1L-hafnium diselenide/1L-Mo0.75W0.25S2 | HSE06 with r²SCAN's spin-orbit shift | calculated energy gap of the bottom layer: 2.06 eV | calculated energy gap of the top layer: 1.13 eV